First-principles data

La2Mg3Ag4 (Cmce) by r²SCAN -> colour parameter L* 85, colour parameter a* 1, b* coordinate in CIELAB colour space 7, C* (CIELAB color) 7
fluorite-structured CdF2(111)/Ag(111) interface by r2SCAN+rVV10 (remark: this method failed a lab check: a work of adhesion's change between two substrates) -> W_sep 0.72 J/m2, work of adhesion (capped at twice the metal surface energy) 0.72 J/m2, Young contact angle θY 115 degrees
Lu2Mn3NiGe4 (C222) by v2-sregTM -> magnetic moment per atom 0.52 Bohr magnetons per atom
CdAu3 (I4/mmm, no. 139) by r²SCAN -> G 24.7 GPa, tensile modulus 69.8 GPa, Poisson's ratio (μ) 0.41, mass per unit volume 16.2 g/cm³, incompressibility K 131 GPa, AU 0.87
BaAl2P4O14 (P-1, no. 2), conduction electrons by r2SCAN + SOC -> absolute Seebeck coefficient S(T = 300 K) at doping level N = 1e+18 cm⁻³ -438 μV K⁻¹, absolute Seebeck coefficient S(T = 300 K) at doping level N = 1e+19 cm⁻³ -245 μV K⁻¹, absolute Seebeck coefficient S(T = 300 K) at doping level N = 1e+20 cm⁻³ -87 μV K⁻¹, absolute Seebeck coefficient S(T = 300 K) at doping level N = 1e+21 cm⁻³ -15 μV K⁻¹
Ni2As3 (R-3c, no. 167) by r²SCAN -> plasma energy 3.60 eV, Fermi-surface rms average of vF 4.09 ×10⁵ m/s, ρ0λ product 16.5 ×10⁻¹⁶ Ω m², smallest principal plasma frequency 3.47 eV, maximum plasma frequency 3.85 eV, ρ0λ along the best axis 15.6 ×10⁻¹⁶ Ω m²
Ti35Hf12P (Amm2, no. 38) by r²SCAN -> calculated band-gap energy 0.00 eV
WSeS (P-6m2), Se on W's site, site 1d at 1/3 2/3 0.5 by r2SCAN+rVV10 with HSE06 band edges -> acceptor ionization energy (-1/0) 0.99 eV, Ec − ε(-1/0) 0.19 eV
NaI(100) on InGaO3(10-12) by r2SCAN+rVV10 -> W_sep 0.581 J/m2, d_min (film–substrate) 2.19 Å, potential step due to the interface dipole -1.65 eV
rhombohedral LaOF (R-3m), holes by r2SCAN + SOC -> highest power factor normalised by the relaxation time at room temperature 17 ×10¹⁰ W/(m K² s), highest power factor normalised by the relaxation time at 600 K 32 ×10¹⁰ W/(m K² s), highest power factor normalised by the relaxation time at 900 K 40 ×10¹⁰ W/(m K² s)
RbBaBi (P4/nmm) by PET-OMat-S+D3(BJ) (machine-learned potential) -> softest optical mode frequency at q = 0 (negative if unstable) 42.09 1/cm, mean phonon thermal conductivity κph at a temperature of 300 K 1.102 W/m·K, lattice thermal conductivity κ⊥ (normal to c) at room temperature 1.211 W/m·K, κL along the c axis at room temperature 0.883 W/m·K, directionally averaged lattice thermal conductivity at room temperature without isotope scattering 1.103 W/m·K
Zn2Ag3Ba2 (Cmcm, no. 63) by r²SCAN -> EFG tensor eigenvalue Vzz for Zn -3.05 ×10²¹ V/m², (Vxx − Vyy)/Vzz at the Zn site 0.84, Zn NQCC (absolute value) 8.98 MHz, highest Zn NQR frequency 2.44 MHz
Hf5Rh4Pd (P4/mmm) by r²SCAN -> unscreened free-carrier plasma energy ħω_p 5.83 eV, smallest eigenvalue of the unscreened plasma frequency tensor 3.62 eV, lowest bulk plasmon energy 12.14 eV, plasmonic quality factor −ε1/ε2 at 633 nm 1.0, solar absorptance of an opaque sample 36 %, daylight transmittance of a 10 nm film 56 %
TaTiN (P3m1, no. 156), (01-11) face by r²SCAN -> adsorption energy of intact H2O (r²SCAN) -0.81 eV
Nb2V3Zn (Amm2) by PET-OMAD-S (machine-learned potential) -> average volume per atom 14.7 Å3/atom
Ag2YbGd (Fm-3m, no. 225) by r²SCAN -> mean Bader atomic volume of gadolinium 19.9 Å³, mean Bader atomic volume of ytterbium 17.8 Å³, mean Bader atomic volume of silver 29.1 Å³